Calculated properties

Ag2 Ba3 Te4 in C2/m, p-type transport / HSE06+SOC / Seebeck coefficient at 900 K (doping 1e+18 per cm³): 643 μV/K / Seebeck coefficient at 900 K (doping 1e+19 per cm³): 446 μV/K / Seebeck coefficient at 900 K (doping 1e+20 per cm³): 257 μV/K / Seebeck coefficient at 900 K (doping 1e+21 per cm³): 97 μV/K
Bi3 S3 Se1 in P2$_1$/m, free carriers (electrons) / HSE06+SOC / Seebeck coefficient at 900 K (doping 1e+18 per cm³): -9 μV/K / Seebeck coefficient at 900 K (doping 1e+19 per cm³): -9 μV/K / Seebeck coefficient at 900 K (doping 1e+20 per cm³): -8 μV/K / Seebeck coefficient at 900 K (doping 1e+21 per cm³): -3 μV/K
Ge1 S1 Th1 in I4/mmm, p-type transport / r²SCAN+SOC (remark: The undoped crystal's own electrons and holes change the coefficient by 10 μV/K or more up to 10²¹ per cm³ at 300 K, up to 10²¹ at 600 K and up to 10²¹ at 900 K, and the second set's often at heavier doping and lower temperature too. Those values hang on the overlap, and on giving electrons and holes the same relaxation time. r2SCAN can close a real gap. HSE06 gives these bands no gap) / Seebeck coefficient at 900 K (doping 1e+20 per cm³): 50 μV/K
Al1 Ga1 Mg1 Se4 in I$\bar{4}$, p-type transport / HSE06+SOC / Seebeck coefficient at 900 K (doping 1e+18 per cm³): 744 μV/K / Seebeck coefficient at 900 K (doping 1e+19 per cm³): 546 μV/K / Seebeck coefficient at 900 K (doping 1e+20 per cm³): 350 μV/K / Seebeck coefficient at 900 K (doping 1e+21 per cm³): 169 μV/K
monoclinic WCdSr2O6, electrons in the conduction band / HSE06+SOC / Seebeck coefficient at 900 K (doping 1e+18 per cm³): -799 μV/K / Seebeck coefficient at 900 K (doping 1e+19 per cm³): -600 μV/K / Seebeck coefficient at 900 K (doping 1e+20 per cm³): -402 μV/K / Seebeck coefficient at 900 K (doping 1e+21 per cm³): -207 μV/K
lanthanum fluoride (LaF$_3$) in P6$_3$cm, free carriers (electrons) / r²SCAN+SOC (remark: The electrons are so heavy that they may hop rather than move in bands, which the calculation assumes) / Seebeck coefficient at 900 K (doping 1e+18 per cm³): -934 μV/K / Seebeck coefficient at 900 K (doping 1e+19 per cm³): -736 μV/K / Seebeck coefficient at 900 K (doping 1e+20 per cm³): -537 μV/K / Seebeck coefficient at 900 K (doping 1e+21 per cm³): -338 μV/K
ordered Hg$_{0.5}$Cd$_{0.5}$Te in P3m1, p-type transport / HSE06+SOC / Seebeck coefficient at 900 K (doping 1e+18 per cm³): -111 μV/K / Seebeck coefficient at 900 K (doping 1e+19 per cm³): 310 μV/K / Seebeck coefficient at 900 K (doping 1e+20 per cm³): 212 μV/K / Seebeck coefficient at 900 K (doping 1e+21 per cm³): 72 μV/K
boron nitride (BN) in Fmm2, p-type transport / HSE06+SOC / Seebeck coefficient at 900 K (doping 1e+18 per cm³): 712 μV/K / Seebeck coefficient at 900 K (doping 1e+19 per cm³): 514 μV/K / Seebeck coefficient at 900 K (doping 1e+20 per cm³): 319 μV/K / Seebeck coefficient at 900 K (doping 1e+21 per cm³): 151 μV/K
Cd1 Li2 Sn1 in F$\bar{4}$3m, free carriers (electrons) / r²SCAN+SOC (remark: The undoped crystal's own electrons and holes change the coefficient by 10 μV/K or more up to 10²⁰ per cm³ at 300 K, up to 10²⁰ at 600 K and up to 10²¹ at 900 K, and the second set's often at heavier doping and lower temperature too. Those values, of which some even have their sign reversed, hang on the overlap, and on giving electrons and holes the same relaxation time. r2SCAN can close a real gap. HSE06 gives these bands no gap) / Seebeck coefficient at 900 K (doping 1e+18 per cm³): 26 μV/K / Seebeck coefficient at 900 K (doping 1e+19 per cm³): 23 μV/K / Seebeck coefficient at 900 K (doping 1e+20 per cm³): -13 μV/K / Seebeck coefficient at 900 K (doping 1e+21 per cm³): -141 μV/K
Ba2 Mg2 Sb3 in C2/m, free carriers (electrons) / HSE06+SOC / Seebeck coefficient at 900 K (doping 1e+18 per cm³): -81 μV/K / Seebeck coefficient at 900 K (doping 1e+19 per cm³): -363 μV/K / Seebeck coefficient at 900 K (doping 1e+20 per cm³): -210 μV/K / Seebeck coefficient at 900 K (doping 1e+21 per cm³): -58 μV/K
tellurium dioxide (TeO$_2$) in C2/c, free carriers (electrons) / HSE06+SOC / Seebeck coefficient at 900 K (doping 1e+18 per cm³): -648 μV/K / Seebeck coefficient at 900 K (doping 1e+19 per cm³): -451 μV/K / Seebeck coefficient at 900 K (doping 1e+20 per cm³): -261 μV/K / Seebeck coefficient at 900 K (doping 1e+21 per cm³): -117 μV/K
Bi1 Se1 Te1 in C2/m, p-type transport / HSE06+SOC / Seebeck coefficient at 900 K (doping 1e+18 per cm³): 6 μV/K / Seebeck coefficient at 900 K (doping 1e+19 per cm³): 41 μV/K / Seebeck coefficient at 900 K (doping 1e+20 per cm³): 203 μV/K / Seebeck coefficient at 900 K (doping 1e+21 per cm³): 121 μV/K
Bi1 Rh1 Se1 in P2$_1$3, free carriers (electrons) / r²SCAN+SOC (remark: The undoped crystal's own electrons and holes change the coefficient by 10 μV/K or more up to 10¹⁸ per cm³ at 300 K, up to 10²⁰ at 600 K and up to 10²⁰ at 900 K, and the second set's often at heavier doping and lower temperature too. Those values, of which some even have their sign reversed, hang on the gap, and on giving electrons and holes the same relaxation time. r2SCAN usually makes a gap too narrow. HSE06 gives these bands a gap of 0.54 eV) / Seebeck coefficient at 900 K (doping 1e+18 per cm³): 44 μV/K / Seebeck coefficient at 900 K (doping 1e+19 per cm³): 19 μV/K / Seebeck coefficient at 900 K (doping 1e+20 per cm³): -187 μV/K / Seebeck coefficient at 900 K (doping 1e+21 per cm³): -182 μV/K
ordered Hg$_{0.5}$Cd$_{0.5}$Te$_{0.5}$S$_{0.5}$ in R3m, free carriers (electrons) / HSE06+SOC / Seebeck coefficient at 900 K (doping 1e+18 per cm³): -36 μV/K / Seebeck coefficient at 900 K (doping 1e+19 per cm³): -90 μV/K
stannite Cu$_2$ZnGeTe$_4$, free carriers (electrons) / r²SCAN+SOC (remark: The undoped crystal's own electrons and holes change the coefficient by 10 μV/K or more up to 10²⁰ per cm³ at 300 K, up to 10²⁰ at 600 K and up to 10²⁰ at 900 K, and the second set's often at heavier doping and lower temperature too. Those values hang on the overlap, and on giving electrons and holes the same relaxation time. r2SCAN can close a real gap. HSE06 gives these bands a gap of 0.22 eV) / Seebeck coefficient at 900 K (doping 1e+18 per cm³): -3 μV/K / Seebeck coefficient at 900 K (doping 1e+19 per cm³): -7 μV/K / Seebeck coefficient at 900 K (doping 1e+20 per cm³): -39 μV/K / Seebeck coefficient at 900 K (doping 1e+21 per cm³): -70 μV/K
glaserite-type K$_3$ErV$_2$O$_8$ in P$\bar{3}$m1, p-type transport / r²SCAN+SOC / Seebeck coefficient at 900 K (doping 1e+18 per cm³): 854 μV/K / Seebeck coefficient at 900 K (doping 1e+19 per cm³): 655 μV/K / Seebeck coefficient at 900 K (doping 1e+20 per cm³): 457 μV/K / Seebeck coefficient at 900 K (doping 1e+21 per cm³): 259 μV/K
B1 La3 O9 W1 in P6$_3$, p-type transport / r²SCAN+SOC (remark: The holes are so heavy that they may hop rather than move in bands, which the calculation assumes) / Seebeck coefficient at 900 K (doping 1e+18 per cm³): 853 μV/K / Seebeck coefficient at 900 K (doping 1e+19 per cm³): 654 μV/K / Seebeck coefficient at 900 K (doping 1e+20 per cm³): 456 μV/K / Seebeck coefficient at 900 K (doping 1e+21 per cm³): 256 μV/K
marcasite-type iron diphosphide, p-type transport / HSE06+SOC / Seebeck coefficient at 900 K (doping 1e+18 per cm³): 772 μV/K / Seebeck coefficient at 900 K (doping 1e+19 per cm³): 574 μV/K / Seebeck coefficient at 900 K (doping 1e+20 per cm³): 379 μV/K / Seebeck coefficient at 900 K (doping 1e+21 per cm³): 201 μV/K
O4 Pb1 Ti1 in I4$_1$md, p-type transport / r²SCAN+SOC / Seebeck coefficient at 900 K (doping 1e+18 per cm³): 734 μV/K / Seebeck coefficient at 900 K (doping 1e+19 per cm³): 537 μV/K / Seebeck coefficient at 900 K (doping 1e+20 per cm³): 341 μV/K / Seebeck coefficient at 900 K (doping 1e+21 per cm³): 166 μV/K
Ba1 Ca1 Mg1 P2 in Cmc2$_1$, free carriers (electrons) / r²SCAN+SOC / Seebeck coefficient at 900 K (doping 1e+18 per cm³): -561 μV/K / Seebeck coefficient at 900 K (doping 1e+19 per cm³): -371 μV/K / Seebeck coefficient at 900 K (doping 1e+20 per cm³): -194 μV/K / Seebeck coefficient at 900 K (doping 1e+21 per cm³): -92 μV/K
Na1 Nb1 S2 in P6$_3$/mmc, free carriers (electrons) / HSE06+SOC / Seebeck coefficient at 900 K (doping 1e+18 per cm³): -707 μV/K / Seebeck coefficient at 900 K (doping 1e+19 per cm³): -536 μV/K / Seebeck coefficient at 900 K (doping 1e+20 per cm³): -340 μV/K / Seebeck coefficient at 900 K (doping 1e+21 per cm³): -154 μV/K
Ba3 Ga2 N4 in Pnna, p-type transport / r²SCAN+SOC / Seebeck coefficient at 900 K (doping 1e+18 per cm³): 807 μV/K / Seebeck coefficient at 900 K (doping 1e+19 per cm³): 609 μV/K / Seebeck coefficient at 900 K (doping 1e+20 per cm³): 411 μV/K / Seebeck coefficient at 900 K (doping 1e+21 per cm³): 216 μV/K
As1 La1 Te1 in Pnma, free carriers (electrons) / r²SCAN+SOC (remark: The undoped crystal's own electrons and holes change the coefficient by 10 μV/K or more up to 10¹⁸ per cm³ at 300 K, up to 10¹⁹ at 600 K and up to 10²⁰ at 900 K, and the second set's often at heavier doping and lower temperature too. Those values hang on the gap, and on giving electrons and holes the same relaxation time. r2SCAN usually makes a gap too narrow. HSE06 gives these bands a gap of 0.39 eV) / Seebeck coefficient at 900 K (doping 1e+18 per cm³): -10 μV/K / Seebeck coefficient at 900 K (doping 1e+19 per cm³): -52 μV/K / Seebeck coefficient at 900 K (doping 1e+20 per cm³): -173 μV/K / Seebeck coefficient at 900 K (doping 1e+21 per cm³): -85 μV/K
MgZnSeS in P3m1, electrons / HSE06+SOC / Seebeck coefficient at 900 K (doping 1e+18 per cm³): -436 μV/K / Seebeck coefficient at 900 K (doping 1e+19 per cm³): -244 μV/K / Seebeck coefficient at 900 K (doping 1e+20 per cm³): -90 μV/K
type-II clathrate germanium, free carriers (electrons) / hybrid DFT (HSE06) / Seebeck coefficient at 900 K (doping 1e+18 per cm³): -546 μV/K / Seebeck coefficient at 900 K (doping 1e+19 per cm³): -349 μV/K / Seebeck coefficient at 900 K (doping 1e+20 per cm³): -165 μV/K
NaCl-type samarium bismuthide, p-type transport / r²SCAN+SOC (remark: The undoped crystal's own electrons and holes change the coefficient by 10 μV/K or more up to 10²¹ per cm³ at 300 K, up to 10²¹ at 600 K and up to 10²¹ at 900 K, and the second set's often at heavier doping and lower temperature too. Those values, of which some even have their sign reversed, hang on the overlap, and on giving electrons and holes the same relaxation time. r2SCAN can close a real gap. In the DFT code and without spin-orbit coupling, HSE06 gives these bands no gap) / Seebeck coefficient at 900 K (doping 1e+18 per cm³): -22 μV/K / Seebeck coefficient at 900 K (doping 1e+19 per cm³): -22 μV/K / Seebeck coefficient at 900 K (doping 1e+20 per cm³): -20 μV/K / Seebeck coefficient at 900 K (doping 1e+21 per cm³): 11 μV/K
Cd2 Te3 Zn1 in Cc, p-type transport / HSE06+SOC / Seebeck coefficient at 900 K (doping 1e+18 per cm³): 614 μV/K / Seebeck coefficient at 900 K (doping 1e+19 per cm³): 416 μV/K / Seebeck coefficient at 900 K (doping 1e+20 per cm³): 227 μV/K / Seebeck coefficient at 900 K (doping 1e+21 per cm³): 80 μV/K
grumiplucite (Bi$_2$HgS$_4$), p-type transport / HSE06+SOC / Seebeck coefficient at 900 K (doping 1e+18 per cm³): 719 μV/K / Seebeck coefficient at 900 K (doping 1e+19 per cm³): 523 μV/K / Seebeck coefficient at 900 K (doping 1e+20 per cm³): 334 μV/K / Seebeck coefficient at 900 K (doping 1e+21 per cm³): 179 μV/K
Ge1 Ir1 Te1 in P2$_1$/c, p-type transport / r²SCAN+SOC (remark: The undoped crystal's own electrons and holes change the coefficient by 10 μV/K or more up to 10¹⁸ per cm³ at 900 K, and the second set's often at heavier doping and lower temperature too. Those values hang on the gap, and on giving electrons and holes the same relaxation time. r2SCAN usually makes a gap too narrow. HSE06 gives these bands a gap of 1.32 eV) / Seebeck coefficient at 900 K (doping 1e+18 per cm³): 505 μV/K / Seebeck coefficient at 900 K (doping 1e+19 per cm³): 510 μV/K / Seebeck coefficient at 900 K (doping 1e+20 per cm³): 319 μV/K / Seebeck coefficient at 900 K (doping 1e+21 per cm³): 149 μV/K
Ba1 Nb4 O11 in P6$_3$22, free carriers (electrons) / r²SCAN+SOC / Seebeck coefficient at 900 K (doping 1e+18 per cm³): -800 μV/K / Seebeck coefficient at 900 K (doping 1e+19 per cm³): -601 μV/K / Seebeck coefficient at 900 K (doping 1e+20 per cm³): -403 μV/K / Seebeck coefficient at 900 K (doping 1e+21 per cm³): -208 μV/K
Ba1 Bi1 Cu1 in P6$_3$/mmc, p-type transport / r²SCAN+SOC (remark: The undoped crystal's own electrons and holes change the coefficient by 10 μV/K or more up to 10²⁰ per cm³ at 300 K, up to 10²⁰ at 600 K and up to 10²⁰ at 900 K, and the second set's often at heavier doping and lower temperature too. Those values, of which some even have their sign reversed, hang on the overlap, and on giving electrons and holes the same relaxation time. r2SCAN can close a real gap) / Seebeck coefficient at 900 K (doping 1e+18 per cm³): -18 μV/K / Seebeck coefficient at 900 K (doping 1e+21 per cm³): 45 μV/K
As1 Ir1 S1 in Pca2$_1$, free carriers (electrons) / r²SCAN+SOC / Seebeck coefficient at 900 K (doping 1e+18 per cm³): -591 μV/K / Seebeck coefficient at 900 K (doping 1e+19 per cm³): -394 μV/K / Seebeck coefficient at 900 K (doping 1e+20 per cm³): -208 μV/K / Seebeck coefficient at 900 K (doping 1e+21 per cm³): -108 μV/K